First-principles data

DFT-r2SCAN predicts that trigonal AlMn8Ti3 [#156] (remark: metallic, and in good metals electrons carry most of the heat) has a B/G of 0.91, a longitudinal acoustic velocity of 5.53 km/s, a transverse sound velocity of 3.69 km/s, a vm of 4.03 km/s, a θ_Debye of 498 K and a minimum lattice thermal conductivity of 1.2 W/m·K.
r2SCAN+rVV10 predicts that triclinic SnAg2BaTeS3 [#1] has a B/G of 2.28, a longitudinal acoustic velocity of 3.06 km/s, a transverse sound velocity of 1.61 km/s, a vm of 1.80 km/s, a θ_Debye of 179 K and a minimum lattice thermal conductivity of 0.39 W/m·K.
DFT-r2SCAN gives monoclinic DyP5 [#11] a B/G of 1.52, a longitudinal acoustic velocity of 5.57 km/s, a transverse sound velocity of 3.30 km/s, a vm of 3.65 km/s, a θ_Debye of 398 K and a minimum lattice thermal conductivity of 0.91 W/m·K.
r2SCAN+rVV10 predicts that monoclinic C10H18CoN2O8 [#14] has a B/G of 2.07, a longitudinal acoustic velocity of 4.51 km/s, a transverse sound velocity of 2.44 km/s, a vm of 2.73 km/s, a θ_Debye of 390 K and a minimum lattice thermal conductivity of 1.2 W/m·K.
DFT-r2SCAN predicts that tetragonal Al2Rh3Mg [#123] (remark: metallic, and in good metals electrons carry most of the heat) has a B/G of 1.67, a longitudinal acoustic velocity of 6.37 km/s, a transverse sound velocity of 3.67 km/s, a vm of 4.08 km/s, a θ_Debye of 508 K and a minimum lattice thermal conductivity of 1.3 W/m·K.
r2SCAN+rVV10 gives rhombohedral B3N3H3F3 [#167] a B/G of 2.34, a longitudinal acoustic velocity of 3.87 km/s, a transverse sound velocity of 2.02 km/s, a vm of 2.26 km/s, a θ_Debye of 312 K and a minimum lattice thermal conductivity of 0.95 W/m·K.
DFT-r2SCAN predicts that rhombohedral Cu4MgSc2La [#166] (remark: metallic, and in good metals electrons carry most of the heat) has a B/G of 2.11, a longitudinal acoustic velocity of 4.29 km/s, a transverse sound velocity of 2.31 km/s, a vm of 2.58 km/s, a θ_Debye of 288 K and a minimum lattice thermal conductivity of 0.69 W/m·K.
DFT-r2SCAN predicts that cubic SnZnIrRu [#216] (remark: metallic, and in good metals electrons carry most of the heat) has a B/G of 2.20, a longitudinal acoustic velocity of 5.13 km/s, a transverse sound velocity of 2.73 km/s, a vm of 3.05 km/s, a θ_Debye of 368 K and a minimum lattice thermal conductivity of 0.97 W/m·K.
DFT-r2SCAN predicts that rhombohedral Pt2Ba6Se [#146] (remark: metallic, and in good metals electrons carry most of the heat) has a B/G of 2.15, a longitudinal acoustic velocity of 2.44 km/s, a transverse sound velocity of 1.31 km/s, a vm of 1.46 km/s, a θ_Debye of 121 K and a minimum lattice thermal conductivity of 0.22 W/m·K.
DFT-r2SCAN gives Sr3ZnRu2O9 [P-3m1] a B/G of 2.09, a longitudinal acoustic velocity of 6.59 km/s, a transverse sound velocity of 3.56 km/s, a vm of 3.97 km/s, a θ_Debye of 513 K and a minimum lattice thermal conductivity of 1.4 W/m·K.
DFT-r2SCAN gives Ca4LaMg5 [P4/mmm] (remark: metallic, and in good metals electrons carry most of the heat) a B/G of 1.75, a longitudinal acoustic velocity of 4.69 km/s, a transverse sound velocity of 2.67 km/s, a vm of 2.97 km/s, a θ_Debye of 280 K and a minimum lattice thermal conductivity of 0.56 W/m·K.
DFT-r2SCAN gives monoclinic Ag2Ba3Si2 [#12] (remark: metallic, and in good metals electrons carry most of the heat) a B/G of 2.21, a longitudinal acoustic velocity of 3.17 km/s, a transverse sound velocity of 1.69 km/s, a vm of 1.88 km/s, a θ_Debye of 178 K and a minimum lattice thermal conductivity of 0.37 W/m·K.
DFT-r2SCAN predicts that tetragonal TiZnCu2S4 [#121] has a B/G of 3.54, a longitudinal acoustic velocity of 5.34 km/s, a transverse sound velocity of 2.42 km/s, a vm of 2.73 km/s, a θ_Debye of 305 K and a minimum lattice thermal conductivity of 0.80 W/m·K.
r2SCAN+rVV10 gives trigonal W2TeSe2S [#156] a B/G of 1.38, a longitudinal acoustic velocity of 3.38 km/s, a transverse sound velocity of 2.05 km/s, a vm of 2.27 km/s, a θ_Debye of 244 K and a minimum lattice thermal conductivity of 0.55 W/m·K.
r2SCAN+rVV10 predicts that orthorhombic NiLaBaS3 [#63] has a B/G of 2.28, a longitudinal acoustic velocity of 4.16 km/s, a transverse sound velocity of 2.19 km/s, a vm of 2.45 km/s, a θ_Debye of 251 K and a minimum lattice thermal conductivity of 0.56 W/m·K.
r2SCAN+rVV10 predicts that tetragonal InLa2SrN [#123] (remark: metallic, and in good metals electrons carry most of the heat) has a B/G of 1.50, a longitudinal acoustic velocity of 4.43 km/s, a transverse sound velocity of 2.63 km/s, a vm of 2.91 km/s, a θ_Debye of 288 K and a minimum lattice thermal conductivity of 0.59 W/m·K.